DFT results

compound & symmetry & system & theory & remark & result \\
\hline
manganese aluminum & P4/mmm, #123 & [001] axis strained uniaxially by -0.75% & DFT (PBEsol) & - & magnetization M 1.14 μB per atom \\
Ge1 P1 Sc4 Te2 & P2/m, #10 & - & r2SCAN meta-GGA & - & calculated energy gap 0.00 eV \\
Al3 Ba1 Ge1 & I4mm, #107 & - & r2SCAN meta-GGA & - & real permittivity ε′ at 633 nm 4.3; imaginary part of the dielectric function at 633 nm 27 \\
Ba4InSbO8 & Cmmm & at 300 K & r2SCAN meta-GGA & - & median free path ℓ of the phonons that carry heat 32 nm; median v_g of heat-carrying phonons 2.6 km s⁻¹; median τ_ph (heat carriers) 10 ps \\
Al1 As4 In3 & P4̄3m, #215 & - & r2SCAN and r2SCAN+rVV10 & - & ω_LO,max 344 cm-1 \\
Cr1 F6 La1 & Fm3̄m, #225 & - & r2SCAN+U & has imaginary modes & most negative vibrational frequency of the lattice -26 cm-1; phonon cutoff frequency 645 cm-1; ω_LO,max at Γ 633 cm-1 \\
Ba1 F8 Fe1 Sn2 & P1̄, #2 & - & r2SCAN+U & - & elastic stiffness constant C24 0.2 GPa; elastic stiffness constant C25 -1.9 GPa; elastic stiffness constant C26 7.2 GPa; elastic stiffness constant C34 -1.0 GPa; elastic stiffness constant C35 -11.0 GPa; elastic stiffness constant C36 5.0 GPa \\
Cr1 Ga3 Ru4 & I4/mmm, #139 & - & r2SCAN + spin-orbit coupling & - & magnetocrystalline anisotropy K -0.89 MJ/m³; magnetic anisotropy energy (MAE) -0.60 meV per magnetic atom; spin magnetisation 0.14 T \\
Ag1 Cs1 F6 Fr1 Ga1 & F4̄3m, #216 & - & HSE06+BSE & - & E_b^exc of the direct-exciton ground state 2.130 eV; n at 589 nm including e–h interaction 1.627 \\
Al2 Co3 Zn1 & P4/mmm, #123 & - & r2SCAN meta-GGA & - & Co 3d electron count per atom (filled states) 8.1; band center ε_3d − E_F of occupied Co states -1.69 eV; Zn 3d electron count per atom (filled states) 9.9; band center ε_3d − E_F of occupied Zn states -7.17 eV; Al 3p electron count per atom (filled states) 2.4; band center ε_3p − E_F of occupied Al states -4.21 eV \\
Co1 H6 K3 & Pnma, #62 & - & r2SCAN meta-GGA & - & zz component of the Co electric-field-gradient tensor in its principal axis system 1.30 ×10²¹ V/m²; EFG asymmetry parameter η at the Co site 0.71; modulus of the cobalt nuclear quadrupole coupling e²Qq/h 13.2 MHz; max. NQR freq. (Co) 2.67 MHz \\
As1 Be1 Ge1 P1 & Cc, #9 & - & Boltzmann equation in r2SCAN & - & r2SCAN BTE coherent share of κ_lat at 300 K 0.00 %; r2SCAN anisotropy ratio (max/min) of the lattice thermal conductivity κ_L at 300 K 1.09; smallest principal value of the lattice thermal conductivity tensor at 300 K calculated with the r²SCAN functional 46.02 W/(m·K); mode-averaged phonon linewidth normalized by frequency at 300 K with the r2SCAN meta-GGA 0.3 %; average lattice thermal conductivity at 300 K from the Boltzmann transport equation with r2SCAN 47.64 W/(m·K) \\
BaBi2ZrO6 & R-3 & at 1.5 GPa & r2SCAN meta-GGA & - & lowest zone-centre optic mode frequency (negative when imaginary) 53.50 cm-1; average high-frequency dielectric constant 4.719; mean long-wavelength refractive index 2.172; double refraction (n_e − n_o) -0.039 \\
Mo8 Nb3 W1 & Immm, #71 & - & r2SCAN meta-GGA & - & bare intraband plasma frequency ħω_p 6.97 eV; unscreened plasma energy (minimum over polarisation directions) 6.76 eV; lowest plasmon energy ħω_pl 11.01 eV; −ε′/ε″ (633 nm) 0.06; solar absorptance at zero transmittance 34 %; visible light transmission (VLT) through a 10 nm film 16 % \\
Ba2 Co1 La2 O12 Te2 & R3̄, #148 & calculated at 600 K & r2SCAN+U & - & cubic-to-harmonic force ratio in percent at classical thermal displacements 21; 100 × τ_4ph⁻¹/τ_total⁻¹ for heat-carrying modes 15; percentage contribution of tunneling to thermal conductivity 30 \\
Hf₀.₇₅Y₀.₂₅IrGe & Pnma, #62 & random solid solution & r2SCAN meta-GGA & - & mean atomic volume 16.9 Å^3/atom \\
Co1 O6 Sr2 Ta1 & Fm3̄m, #225 & - & LDA+U & - & mean atomic volume 11.3 Å^3/atom \\
In2 Ta1 Ti3 & P4/mmm, #123 & - & Eliashberg theory (on r2SCAN's linear response, with PBEsol's spin-orbit correction) & - & γ (r2SCAN, with SOC correction if any) 6.68 mJ/(mol K²); anisotropic Migdal–Eliashberg critical temperature T_c (r²SCAN, SOC-corrected where applicable) 0.0 K; electron-phonon interaction constant λ 0.24; isotropic Eliashberg T_c 0.0 K; product λ⟨ω²⟩ of EPC constant and mean square phonon frequency in r2SCAN, with any SOC correction 85 meV²; α²F-weighted log-average phonon energy from r2SCAN, including any correction for SOC 13.9 meV \\
Al1 Co7 La12 & R3̄, #148 & - & r2SCAN meta-GGA & - & normalized volume derivative of the magnetic moment, (V/M)(dM/dV) 10.7; K 27.0 GPa \\
Tm2Te5 & Cmcm & - & r2SCAN, with independent particles & - & film extinction coefficient at 365 nm 1.70; refractive index n of the film at 365 nm 3.15 \\
Cd1 Mg3 O4 & Cmmm, #65 & - & r2SCAN meta-GGA & - & root-mean-square displacement of Mg along one axis at 0 K 0.050 Å; root-mean-square displacement of Cd along one axis at 0 K 0.033 Å; root-mean-square displacement of O along one axis at 0 K 0.054 Å \\
Ga1 Ge1 Mn2 Pa1 & I4mm, #107 & - & r2SCAN meta-GGA & - & mean atomic volume 17.8 Å^3/atom \\
K1 O6 Te2 & C2/m, #12 & - & r2SCAN shifted to the HSE06 gap & - & n_∞ 1.95; ion-clamped dielectric constant 3.78; refractive index at 589 nm 2.03; birefringence Δn at long wavelengths 0.114; 589 nm birefringence 0.134; direct-transition absorption onset at α = 1 × 10⁴ cm⁻¹ 2.73 eV \\
BaSrAuN & Cmcm & - & r2SCAN + spin-orbit coupling & The undoped crystal's own electrons and holes change the coefficient by 10 μV/K or more up to 10¹⁹ per cm³ at 300 K, up to 10²⁰ at 600 K and up to 10²¹ at 900 K, and the second set's often at heavier doping and lower temperature too. Those values, of which some even have their sign reversed, hang on the gap, and on giving electrons and holes the same relaxation time. r2SCAN usually makes a gap too narrow & c-axis Seebeck coefficient α_c (undoped, T = 300 K) 172 μV/K; c-axis Seebeck coefficient α_c (undoped, T = 600 K) 63 μV/K \\